Calculated properties

At the r2SCAN level, cubic NbTa (Pm-3m) shows a cell volume V of 36.10 Å³ and a number of atoms in the cell of 2.
According to r2SCAN, tetragonal IrCoMn2Ti2Si2 (P-4m2) has a cell volume V of 96.80 Å³, a number of atoms in the cell of 8 and a volume per atom of 12.10 Å³.
At the r²SCAN+U level, monoclinic V2LaBaO6 (P2) shows a cell volume V of 485.6 Å³ and a number of formula units Z of 4.
According to MACE-MPA-0 (a learned potential that was trained on PBE), at its own relaxed structure and not DFT's, tetragonal Hf3Si2 (P4/mbm) has a cell volume V (10 atoms) of 178.8 Å³ and a volume per atom of 17.88 Å³.
At the rev-vdW-DF2 level, WMoTe4 (P-6m2) shows a cell volume V of 152.4 Å³ and a number of formula units Z of 1.
At the r²SCAN+U level, monoclinic MoGaO3 (C2/c) shows a cell volume V (Z = 8) of 520.0 Å³.
At the r2SCAN level, Ti6MnGe2 (P-62m) shows a cell volume V of 143.6 Å³, a number of formula units Z of 1 and a volume per atom of 15.96 Å³.
At the r²SCAN+rVV10 level, monoclinic ZrRhTe4 (P2_1/m) shows a cell volume V of 334.1 Å³ and a number of formula units Z of 2.
According to r²SCAN+rVV10, monoclinic BiSb3S6 (P2_1/m) has a cell volume V (20 atoms) of 499.2 Å³ and a volume per atom of 24.96 Å³.
According to r²SCAN+rVV10, BaAg2Bi2 (P21/m) has a cell volume V (Z = 2) of 287.4 Å³.
According to PET-OMat-S (machine-learned potential), rhombohedral Ag3Rb3Sb2 (R-3m) has a cell volume V (hexagonal axes, Z = 3) of 850.7 Å³ and a volume per atom of 35.45 Å³.
According to MACE-MPA-0 (machine-learned potential), monoclinic SnMgLi2S4 (Pc) has a cell volume V (16 atoms) of 364.9 Å³.